Cr3Mo2O12 (chromium molybdenum oxide) [Cm], start: r²SCAN+U; spin-polarised G0W0 from r2SCAN+U (with r2SCAN+U's spin-orbit coupling added); margin from the conduction edge up to the lowest empty d level by G0W0 from r2SCAN+U with spin-orbit coupling 0.00 eV